* orthorhombic RuVAs (Pnma, #62): r²SCAN total magnetic moment per atom 0.00 Bohr magnetons per atom